[r2SCAN shifted to the HSE06 gap] K2GeF4 [Cmcm]: refractive index extrapolated to infinite wavelength = 1.56, ε_inf = 2.45, refractive index at 589 nm = 1.62, optical anisotropy Δn in the long-wavelength limit = 0.188, birefringence at 589 nm = 0.289, Abbe no. = 11
[r2SCAN+rVV10 shifted to the HSE06 gap] CH3NH3F [R3m]: refractive index extrapolated to infinite wavelength = 1.42, ε_inf = 2.02, refractive index at 589 nm = 1.43, optical anisotropy Δn in the long-wavelength limit = 0.015, birefringence at 589 nm = 0.015, Abbe no. = 91